Simulation summary

We ran r²SCAN on SrNiRhSb2 in P4/nmm and found that its plasma frequency is 4.39 eV, its rms Fermi velocity is 5.53 ×10⁵ m/s, its resistivity times mean free path is 14.9 ×10⁻¹⁶ Ω m², its lowest plasma frequency is 2.98 eV, its highest plasma frequency is 4.94 eV and its resistivity times mean free path along best axis is 11.7 ×10⁻¹⁶ Ω m².
When La4AuBr5 in C2/m is calculated with r2SCAN+rVV10, the volume is 33.4 Å³ per atom.
We ran r²SCAN on Dy3CuGeS7 in P63 and found that its rms displacement at 298 K (Dy, c) is 0.098 Å, its rms displacement at 298 K (Dy, perpendicular to c) is 0.085 Å, its rms displacement at 298 K (Cu, c) is 0.141 Å, its rms displacement at 298 K (Cu, perpendicular to c) is 0.089 Å, its rms displacement at 298 K (Ge, c) is 0.074 Å and its rms displacement at 298 K (Ge, perpendicular to c) is 0.084 Å.
When the (110) surface of CaEuTbNbO6 in P-1 is calculated with r²SCAN (remark: may be polar), the surface energy is 1.19 J/m².
When Nb2Co5GaB2 in P4/mbm is calculated with r²SCAN, the field gradient Vzz (Nb) is 6.74 ×10²¹ V/m², the field gradient's asymmetry (Nb) is 0.19, the quadrupole coupling size (Nb) is 52.2 MHz, the highest NQR line (Nb) is 8.67 MHz, the field gradient Vzz (Ga) is 3.21 ×10²¹ V/m² and the field gradient's asymmetry (Ga) is 0.00.
When InAl3P2Sb2 in R3m (+1% biaxial strain in the (0001) plane) is calculated with r²SCAN, the energy relative to the unstrained cell is 2.240 meV/atom and the mean in-plane stress, positive in tension is 1.353 GPa.
When Sr2HgO2At2 in C2/m is calculated with r²SCAN, the r2SCAN gap without the coupling is 2.49 eV.
When the Cr5Si3B(0001) surface in P63/mcm (top layer Cr3Si3, then Cr2B) is calculated with r²SCAN, the work function is 4.71 eV.
We ran r2SCAN+U on Ba3CoTa2O9 in P-3m1 and found that its elastic constant (C11) is 269 GPa, its elastic constant (C12) is 96.4 GPa, its elastic constant (C13) is 86.8 GPa, its elastic constant (C33) is 287 GPa, its elastic constant (C44) is 68.6 GPa and its elastic constant (C14) is 14.6 GPa.
When the ZrVGe(001) surface in I4/mmm (21.6 Å film) is calculated with LDA (remark: doubtful: it includes the strain energy of another functional's geometry), the surface energy is 1.87 J/m².
When Mg3NiSi3 in C2/m is calculated with r²SCAN, the mean Bader charge (Mg) is 1.61 e, the mean Bader charge (Ni) is -1.06 e and the mean Bader charge (Si) is -1.25 e.
We ran r²SCAN on LaAs2P in Pm (remark: metallic, and in good metals electrons carry most of the heat) and found that its bulk over shear modulus is 1.59, its longitudinal sound speed is 4.66 km/s, its transverse sound speed is 2.73 km/s, its mean sound speed is 3.02 km/s, its Debye temperature is 313 K and its minimum lattice thermal conductivity is 0.68 W/(m K).